{"formula": "Zr2AuAs4", "sg": "P-4m2, #115", "case": "on the lattice of Zr2CuAs4", "xc": "DFT-PBEsol", "density of states within about 0.2 eV of the Fermi energy [states/eV per atom]": 0.289}
{"formula": "HfTa2", "sg": "P6/mmm, #191", "xc": "DFT (r2SCAN)", "density of states within about 0.2 eV of the Fermi energy [states/eV per atom]": 1.061, "mean Fermi velocity ⟨vF⟩ [10⁵ m/s]": 3.821, "intraband plasma frequency ωp (isotropic average) [eV]": 5.340, "intraband plasma frequency ωp (E ∥ ab) [eV]": 5.471, "c-axis Drude plasma frequency [eV]": 5.068, "direction-averaged ρλ [10⁻¹⁶ Ω m²]": 8.841}
{"formula": "BaMg4GeSi2", "sg": "P4/mmm, #123", "xc": "SG4", "density of states within about 0.2 eV of the Fermi energy [states/eV per atom]": 0.201}
{"formula": "VRuPtPd", "sg": "Pmmm, #47", "xc": "DFT-PBEsol", "density of states within about 0.2 eV of the Fermi energy [states/eV per atom]": 0.979, "mean Fermi velocity ⟨vF⟩ [10⁵ m/s]": 3.019, "Voigt–Reuss–Hill shear modulus [GPa]": 143.5, "Hill-averaged Young's modulus [GPa]": 366.7, "Poisson's ratio νH in the Hill approximation": 0.278, "vL (polycrystal) [km/s]": 5.848}
{"formula": "VPdGa", "sg": "P63/mmc, #194", "xc": "r2SCAN+rVV10", "remark": "not the ground state; doubtful", "density of states within about 0.2 eV of the Fermi energy [states/eV per atom]": 0.980}
{"formula": "Y3RuAl3Sn2", "sg": "P-62m, #189", "xc": "r2SCAN+rVV10", "density of states within about 0.2 eV of the Fermi energy [states/eV per atom]": 0.294}
{"formula": "molybdenum borocarbide (Mo2BC)", "sg": "Cmcm, #63", "case": "(001) face, 9.1 Å film", "xc": "hybrid DFT (HSE06)", "density of states within about 0.2 eV of the Fermi energy [states/eV per atom]": 0.346}